Calculated properties

formula & symmetry & theory & convex hull distance ΔE_hull [meV atom⁻¹] & cohesive energy Ec [eV/atom] & ρ [g/cc] & spin-orbit-corrected formation energy per atom [eV/atom] \\
\hline
SrBiO(AsO4) & P-1 & r2SCAN & 0.0 & 4.66 & 5.94 & -1.964 \\